Computed values

Task: estimate the HSEsol result for In substituting for Mg in MgY2Rh in P4/mmm (1 in 8).
Answer: electronic density of states near the Fermi level (within about 0.4 eV) 0.561 states/eV per atom

Task: estimate the r²SCAN+rVV10 result for Fm-3m Al(111) on R-3m RbDyS2(10-14).
Answer: shortest film–substrate distance 2.36 Å and interface dipole 1.27 eV

Task: estimate the DFT-r2SCAN result for PtSnSb in P2/m, No. 10.
Answer: density of states at the Fermi level 0.46 per eV per atom

Task: estimate the DFT-r2SCAN result for Ga<sub>2</sub>Sb in P6<sub>3</sub>/mmc, No. 194 (ε = +2.4% along [0001], all other strain components zero).
Answer: mean nearest-neighbor separation 2.963 Å, shortest center-to-vertex distance in the Ga coordination polyhedron 2.905 Å and longest center-to-vertex distance in the Ga coordination polyhedron 3.287 Å

Task: estimate the r²SCAN+rVV10 result for Ba5SrTe6 in C2/m.
Answer: atomic volume 42.1 Å3/atom

Q: What does DFT-r2SCAN give for Ca11Mn2N10 in Cm?
A: The energy above the convex hull is 79 meV/atom, the cohesive energy per atom is 4.31 eV atom⁻¹ and the ρ is 2.84 g/cm³.

Q: What does r²SCAN with spin–orbit coupling give for positive charge carriers (holes) in Li<sub>2</sub>In<sub>2</sub>SiS<sub>6</sub> in Cc, No. 9?
A: The maximum PF/τ at 300 K is 10 ×10¹⁰ W/(m K² s).

Task: estimate the DFT-r2SCAN result for Ca<sub>4</sub>Pd<sub>16</sub>Al<sub>4</sub>B in P4/mmm, No. 123 (NM calculation).
Answer: ρ 8.38 g/cm³, cohesive energy per atom 4.57 eV atom⁻¹ and N(E<sub>F</sub>) 0.185 per eV per atom

Q: What does r²SCAN with HSE06 band edges give for P<sub>S</sub> in chalcopyrite CuBS<sub>2</sub> (defect formation energy minimized over growth conditions)?
A: The ΔE<sub>f</sub>(q = +1) with the Fermi energy at the VBM is 2.01 eV, the ΔE<sub>f</sub>(q = 0) with the Fermi energy at the VBM is 1.03 eV and the ΔE<sub>f</sub>(q = -1) with the Fermi energy at the VBM is 2.18 eV.

Q: What does r²SCAN with spin–orbit coupling give for HfAs<sub>2</sub> in Pnma, No. 62 (remark: The undoped crystal's own electrons and holes change the coefficient by 10 μV/K or more up to 10²⁰ per cm³ at 300 K, up to 10²⁰ at 600 K and up to 10²¹ at 900 K, and the second set's often at heavier doping and lower temperature too. Those values, of which some even have their sign reversed, hang on the overlap, and on giving electrons and holes the same relaxation time. r2SCAN can close a real gap)?
A: The intrinsic Seebeck coefficient at 300 K is -13 uV/K, the intrinsic Seebeck coefficient at 600 K is -12 uV/K and the intrinsic Seebeck coefficient at 900 K is -10 uV/K.

Task: estimate the DFT-r2SCAN result for Cs<sub>2</sub>PtF<sub>6</sub> in P-3m1, No. 164 (+1.5% [1-100]/[11-20] shear strain).
Answer: mean nearest-neighbor separation 2.217 Å, shortest center-to-vertex distance in the Pt coordination polyhedron 1.959 Å and longest center-to-vertex distance in the Pt coordination polyhedron 1.960 Å

Q: What does DFT-HSE06 give for Cu<sub>3</sub>Ni<sub>3</sub>S<sub>8</sub> in R-3m, No. 166?
A: The theoretical energy gap is 0.00 eV.